First-principles data

Compound & Space group & System & Theory & Remark & Result \\
\hline
MnCu$_4$Si$_2$S$_7$ & C2 & at 600 K & r2SCAN meta-GGA & - & median free path of the heat carriers 70 nm; median v$_g$ of heat-carrying phonons 3.0 km/s; thermal-conductivity-weighted median phonon lifetime 19 ps \\
ScGe & Cmcm & inner-shell 2p electrons of Sc atoms, reference: scandium, in space group 194 & r2SCAN meta-GGA & - & Fermi-level-referenced binding energy (BE) 398.53 eV; core-electron binding energy shift (ΔCEBE) 0.23 eV; initial-state CLS 0.11 eV; final-state screening contribution to the chemical shift 0.12 eV \\
P6/mmm TaB2(0001) on P-3m1 Nd2O2Se(0001) & - & - & r2SCAN+rVV10 & - & shortest interfacial contact distance 2.00 angstrom; interface dipole 2.00 eV \\
Yb$_2$O$_2$CN$_2$ & P$\bar{3}$m1 & - & r2SCAN meta-GGA & - & mean force-constant self-term for Yb 244 N/m; mean force-constant self-term for C 866 N/m; mean force-constant self-term for O 201 N/m; mean force-constant self-term for N 487 N/m \\
K$_2$Sb$_2$Te$_3$ & R$\bar{3}$m & (01$\bar{1}$5) facet & r2SCAN+rVV10 & perhaps lowered by a distortion & surface energy 0.01 J m-2 \\
Al$_3$Ba$_4$Si & Pmm2 & - & r2SCAN meta-GGA & - & D(E$_F$) 0.33 per eV per atom \\
boron carbide (B$_{13}$C$_2$) & - & nitrogen on the boron site (N$_{\mathrm{B}}$) (next to 6 B), 1.92% N & TM & - & density of states N(E) averaged over approximately E$_F$ ± 0.4 eV 0.155 states/eV per atom \\
VNi6Bi & P4/mmm & -3% biaxial strain in the (001) plane & DFT (PBEsol) & without LO-TO splitting & highest-frequency Γ mode without LO–TO splitting 296 1/cm \\
Zr$_6$Si$_2$P & P$\bar{6}$2m & - & r2SCAN meta-GGA & - & width of the energy range where the principal components of Re ε differ in sign 0.00 eV; average interband ε₂ between 800 and 2500 nm 38 \\
Zn$_5$SeTe$_4$ & Cm & - & BEEF-vdW & - & hole effective mass m$_h$* harmonically averaged over directions 0.208 m0 \\
SrFe3O(PO4)3 & P21/m & - & r2SCAN+U & - & rms displacement u$_{rms}$ of Sr along [100] at T = 298 K 0.100 angstrom; root-mean-square displacement of strontium atoms along b at 298 K 0.086 angstrom; rms thermal displacement of Sr atoms parallel to c at 298 K 0.086 angstrom; rms displacement u$_{rms}$ of Fe along [100] at T = 298 K 0.084 angstrom; root-mean-square displacement of iron atoms along b at 298 K 0.066 angstrom; rms thermal displacement of Fe atoms parallel to c at 298 K 0.077 angstrom \\
GaInF$_4$ & C2/c & - & r2SCAN+rVV10 & - & m$_e$* along [101] 0.52 m0; effective electron mass in the b direction 0.57 m0; m$_e$* at 10° from [10$\bar{1}$] 0.71 m0 \\
Pt$_2$Ni$_5$Mo$_2$ & C2/m & - & r2SCAN meta-GGA & - & EFG tensor eigenvalue V$_{zz}$ for Mo 1.90 ×10²¹ V/m²; quadrupole asymmetry parameter for molybdenum 0.85; magnitude of the Mo quadrupole coupling constant 1.01 MHz; highest-frequency Mo NQR line 0.273 MHz \\
monoclinic WO3 & P21/c & - & r2SCAN meta-GGA & - & first moment of the normalized tungsten partial phonon density of states 204 1/cm; first moment of the normalized oxygen partial phonon density of states 470 1/cm \\
D019 AlTi$_3$ & - & - & PBEsol+DMFT & - & largest local d moment surviving at long times in the paramagnet 0.145 μB; maximum instantaneous local moment of a d shell 1.671 μB; mass enhancement m*/m 1.224 \\
PtY$_6$Se$_3$S$_2$ & C2/m & - & r2SCAN meta-GGA & - & stiffness matrix element C$_{46}$ -8.1 GPa \\
crystalline Cu$_3$W/amorphous HfO$_2$ gate stack, with 4.5 interfacial O atoms per nm² & - & - & r2SCAN with HSE06 band edges & a learned potential made the glass; doubtful & p-type Schottky barrier height 3.242 eV \\
GaBa$_3$O & Pm$\bar{3}$m & - & r2SCAN+rVV10 & - & mean Bader charge on barium atoms 1.13 e; mean Bader charge on gallium atoms -1.89 e; mean Bader charge on oxygen atoms -1.49 e \\
ReTi$_2$ & I4/mmm & - & DFT (PBEsol) & - & magnetic moment per atom 0.00 μB/atom \\
Y6Pd2O & P21/c & - & r2SCAN meta-GGA & - & μ$_{0M}$ 0.059 T; spin polarization at the Fermi level -1 % \\
ZnNiCoY$_2$ & Imm2 & - & r2SCAN meta-GGA & - & Fermi-level DOS projected onto Y 4d orbitals (per eV per Y atom) 0.59; Fermi-level DOS projected onto Co 3d orbitals (per eV per Co atom) 0.51; Fermi-level DOS projected onto Ni 3d orbitals (per eV per Ni atom) 0.28; Fermi-level DOS projected onto Zn 3d orbitals (per eV per Zn atom) 0.009 \\
RhAgS$_2$ & P6$_3$/mmc & - & r2SCAN meta-GGA & - & EFG tensor eigenvalue V$_{zz}$ for Ag -21.0 ×10²¹ V/m²; quadrupole asymmetry parameter for silver 0.00; EFG tensor eigenvalue V$_{zz}$ for Rh 4.93 ×10²¹ V/m²; quadrupole asymmetry parameter for rhodium 0.00; EFG tensor eigenvalue V$_{zz}$ for S 1.87 ×10²¹ V/m²; quadrupole asymmetry parameter for sulfur 0.00 \\
Ga$_2$AsP (100) (P$\bar{4}$m2) [zincblende (110)]/SiGe (110) (F$\bar{4}$3m) junction & - & - & r2SCAN+rVV10 & not checked against measurements & valence band discontinuity ΔE$_v$ (positive if higher in the film) -0.45 eV; conduction band discontinuity ΔE$_c$ (positive if higher in the film) 0.25 eV \\
In$_5$AlGa$_4$P$_4$Sb$_6$ & Cm & - & PET-OMat-S (machine-learned potential) & - & volume 29.1 Å³/atom \\
Pbam PbZrO3(001), distorted by relaxation, on Fm-3m TiC(100) & - & - & r2SCAN+rVV10 & an idealized interface; this method failed its lab check & inverse interfacial capacitance density at fixed ionic positions 1.5 m²/F; clamped-ion equivalent oxide thickness change ΔEOT 0.5 angstrom \\
La4OS4Cl2 & Cmc21 & - & r2SCAN+SOC & - & SOC-induced valence-band spin splitting 0.00 meV; valence-band linear Rashba/Dresselhaus spin-splitting coefficient 0.09 eV Å; conduction-electron spin splitting 0.00 meV; conduction-band spin-splitting coefficient α 0.06 eV Å \\
Ge$_2$Sn$_5$Si & Cmm2 & -1.5% biaxial strain in the (001) plane & SevenNet-0 (machine-learned potential) & - & volume 32.2 Å³/atom \\
BaAsF & Cmcm & - & HSE06+SOC & - & intrinsic electrical conductivity in the a direction divided by the relaxation time at 300 K 120 ×10¹⁸ per Ω m s; intrinsic electrical conductivity in the a direction divided by the relaxation time at 600 K 120 ×10¹⁸ per Ω m s; intrinsic electrical conductivity in the a direction divided by the relaxation time at 900 K 120 ×10¹⁸ per Ω m s; b-axis electrical conductivity per relaxation time σ/τ of the undoped material at 300 K 0.42 ×10¹⁸ per Ω m s; b-axis electrical conductivity per relaxation time σ/τ of the undoped material at 600 K 0.42 ×10¹⁸ per Ω m s; b-axis electrical conductivity per relaxation time σ/τ of the undoped material at 900 K 0.41 ×10¹⁸ per Ω m s \\
TiAl3-type TlPd$_3$ & - & - & r2SCAN meta-GGA & - & stiffness matrix element C$_{11}$ 193 GPa; stiffness matrix element C$_{12}$ 114 GPa; stiffness matrix element C$_{13}$ 140 GPa; stiffness matrix element C$_{33}$ 176 GPa; stiffness matrix element C$_{44}$ 67.0 GPa; stiffness matrix element C$_{66}$ 44.2 GPa \\
CoY$_2$ & C2/m & - & r2SCAN meta-GGA & - & maximum spin moment within an atomic sphere 1.31 μB \\
NbCaGe$_3$ & P6$_3$/mmc & - & r2SCAN meta-GGA & - & bare plasma frequency ω$_{pl}$ 3.07 eV; rms band velocity at the Fermi level 5.40 ×10⁵ m/s; ρ$_{0λ}$ product 29.7 ×10⁻¹⁶ Ω m²; lowest plasma frequency ω$_p$ 2.87 eV; max. plasma freq. 3.17 eV; resistivity–mean free path product along the best axis 29.0 ×10⁻¹⁶ Ω m² \\
PtYAs & P6$_3$/mmc & - & r2SCAN+SOC & The undoped crystal's own electrons and holes change the coefficient by 10 μV/K or more up to 10²¹ per cm³ at 300 K, up to 10²¹ at 600 K and up to 10²¹ at 900 K, and the second set's often at heavier doping and lower temperature too. Those values, of which some even have their sign reversed, hang on the overlap, and on giving electrons and holes the same relaxation time. r2SCAN can close a real gap & intrinsic electrical conductivity in the a direction divided by the relaxation time at 300 K 140 ×10¹⁸ per Ω m s; intrinsic electrical conductivity in the a direction divided by the relaxation time at 600 K 140 ×10¹⁸ per Ω m s; intrinsic electrical conductivity in the a direction divided by the relaxation time at 900 K 140 ×10¹⁸ per Ω m s; undoped electrical conductivity over relaxation time along the c axis at 300 K 240 ×10¹⁸ per Ω m s; undoped electrical conductivity over relaxation time along the c axis at 600 K 240 ×10¹⁸ per Ω m s; undoped electrical conductivity over relaxation time along the c axis at 900 K 230 ×10¹⁸ per Ω m s \\